Calculated properties

P213 RhSi(110) on Fd-3m Si(110) by r2SCAN+rVV10 with HSE06 band edges (remark: this method failed a lab check: a barrier's change between two metals on one substrate) -> n-type barrier height 0.690 eV, p-type barrier height 0.425 eV [measured: RhSi on Si: Schottky barrier for electrons 0.69 eV (n-type), Schottky barrier for holes 0.34 eV (p-type)]
Pm$\bar{3}$m TbMg(100) deposited on Pnnm FeAs$_{2}$(101) by r2SCAN+rVV10 with HSE06 band edges (remark: this method failed a lab check: a barrier's change between two metals on one substrate; 4f levels left out) -> n-type barrier height 0.86 eV, p-type barrier height 0.47 eV
Cmcm ScGe(010) deposited on P6$_{3}$/mmc WS$_{2}$(0001) by r2SCAN+rVV10 with HSE06 band edges (remark: this method failed a lab check: a barrier's change between two metals on one substrate) -> n-type barrier height 0.42 eV, p-type barrier height 1.08 eV
La$_{3}$In/Ge(110) interface by r2SCAN with HSE06 band edges (remark: this method failed its lab check) -> n-type barrier height 0.60 eV, p-type barrier height 0.05 eV